Calculated properties

CaAgSn<sub>3</sub> [No. 8] was studied in r²SCAN, where its DOS at the Fermi level (SOC included) equals 0.27 per eV per atom.

Within r²SCAN+rVV10, AuMo6Se6 [C2/m] is found to have a DOS at the Fermi level (SOC included) of 0.39 per eV per atom.

Sc<sub>3</sub>Ni<sub>8</sub>Bi [No. 156] was studied in r²SCAN, where its DOS at the Fermi level (SOC included) equals 0.68 per eV per atom.

Ti<sub>3</sub>MnIr<sub>2</sub> [No. 123] was studied in r²SCAN, where its DOS at the Fermi level (SOC included) equals 0.76 per eV per atom and its atomisation energy per atom including spin-orbit effects equals 5.71 eV atom⁻¹.

Within r²SCAN, La<sub>2</sub>RuIr<sub>3</sub>Si<sub>4</sub> [No. 115] is found to have a DOS at the Fermi level (SOC included) of 0.30 per eV per atom and an atomisation energy per atom including spin-orbit effects of 6.24 eV atom⁻¹.

Sr<sub>6</sub>Au<sub>5</sub> [No. 71] was studied in r²SCAN, where its DOS at the Fermi level (SOC included) equals 0.71 per eV per atom.

Within r²SCAN+rVV10, Sn<sub>2</sub>Bi [No. 69] is found to have a DOS at the Fermi level (SOC included) of 0.47 per eV per atom.

Within r²SCAN, Pd8Sb2Te [C2/m] is found to have a DOS at the Fermi level (SOC included) of 0.38 per eV per atom.

Within r²SCAN, Tl2Ni2US4 [#12] is found to have a DOS at the Fermi level (SOC included) of 0.52 per eV per atom.

Within r²SCAN+rVV10, GeVTe3 [P-1] is found to have a DOS at the Fermi level (SOC included) of 0.23 per eV per atom.

LiLa2Ir4Ge3 [P-4m2] was studied in r²SCAN, where its DOS at the Fermi level (SOC included) equals 0.48 per eV per atom.

Within r²SCAN, Ba<sub>2</sub>PtAu<sub>3</sub>Sn<sub>4</sub> [No. 115] is found to have a DOS at the Fermi level (SOC included) of 0.48 per eV per atom.

ordered Hf<sub>0.75</sub>Ti<sub>0.25</sub>C [No. 65] was studied in r²SCAN, where its DOS at the Fermi level (SOC included) equals 0.12 per eV per atom and its atomisation energy per atom including spin-orbit effects equals 7.67 eV atom⁻¹.

Within r²SCAN, rock-salt tantalum(IV) carbide is found to have a DOS at the Fermi level (SOC included) of 0.30 per eV per atom and an atomisation energy per atom including spin-orbit effects of 8.24 eV atom⁻¹. Experiment gives it a cohesive energy of 391 kcal/mol.

Mg<sub>2</sub>Ir<sub>3</sub>Ge<sub>2</sub> [No. 166] was studied in r²SCAN, where its DOS at the Fermi level (SOC included) equals 0.44 per eV per atom.

Within r²SCAN+rVV10, Tl3HgSe2 [C2/m] is found to have a DOS at the Fermi level (SOC included) of 0.28 per eV per atom.

CoTeSe [No. 156] was studied in r²SCAN+rVV10, where its DOS at the Fermi level (SOC included) equals 0.48 per eV per atom.

Within r²SCAN, NiAuSe<sub>2</sub> [No. 166] is found to have a DOS at the Fermi level (SOC included) of 0.28 per eV per atom.

InAl<sub>2</sub>SnSe<sub>6</sub> [No. 15] was studied in r²SCAN+rVV10, where its DOS at the Fermi level (SOC included) equals 0.22 per eV per atom.

Within r²SCAN, LaAu<sub>4</sub>Si<sub>2</sub> [No. 65] is found to have a DOS at the Fermi level (SOC included) of 0.32 per eV per atom.

Within r²SCAN+rVV10, Tl<sub>3</sub>MnNp<sub>2</sub>Te<sub>6</sub> [No. 12] is found to have a DOS at the Fermi level (SOC included) of 0.37 per eV per atom.

La<sub>2</sub>RhAuZn [No. 11] was studied in r²SCAN, where its DOS at the Fermi level (SOC included) equals 0.58 per eV per atom.

Ti<sub>5</sub>Rh<sub>6</sub>Sn [No. 71] was studied in r²SCAN, where its DOS at the Fermi level (SOC included) equals 0.50 per eV per atom.

TiCoRhIr [No. 47] was studied in r²SCAN, where its DOS at the Fermi level (SOC included) equals 0.66 per eV per atom and its atomisation energy per atom including spin-orbit effects equals 5.80 eV atom⁻¹.